DFT results

Compound	Space group	Functional	Result
Bi2Se	P-3m1	r²SCAN+D4, with independent particles	193 nm k value of the film 1.32; thin-film refractive index (n) at λ = 193 nm 0.76
Na4Sn2Bi5	P2/m	r²SCAN+rVV10, with independent particles	193 nm k value of the film 1.75; thin-film refractive index (n) at λ = 193 nm 1.08
Ta3Ni7	P-1	r²SCAN+rVV10, with independent particles	193 nm k value of the film 2.55; thin-film refractive index (n) at λ = 193 nm 1.26
NpPd8	I4/mmm	r²SCAN, with independent particles	193 nm k value of the film 1.88; thin-film refractive index (n) at λ = 193 nm 1.09; thickness for OD 3 at 193 nm 60 nm
NaLiYScSeS3	R3m	r²SCAN with the gap of HSE06, with independent particles	193 nm k value of the film 1.15; thin-film refractive index (n) at λ = 193 nm 2.21
Ti2VO6	P42/mnm	r²SCAN+U with the gap of HSE06, with independent particles	193 nm k value of the film 1.60; thin-film refractive index (n) at λ = 193 nm 2.25
ScPt2In2	P-3m1	r²SCAN+rVV10, with independent particles	193 nm k value of the film 2.15; thin-film refractive index (n) at λ = 193 nm 1.62
Hf4Co	Cmcm	r²SCAN, with independent particles	193 nm k value of the film 2.10; thin-film refractive index (n) at λ = 193 nm 1.48